First-principles data

Dy2PdPt3In2 in R3m
functional: DFT (PBE)
density: 13.14 g cm⁻³
energy above the convex hull of competing phases: 33 meV per atom
density of states at the Fermi energy: 0.48 per eV per atom